rhombohedral NaIrS2 [R-3m] by DFT-r2SCAN -> hole mass (harmonic mean over directions) 0.946 m_e
BiInO3 [P63/mmc] by mBJ -> hole mass (harmonic mean over directions) 1.633 m_e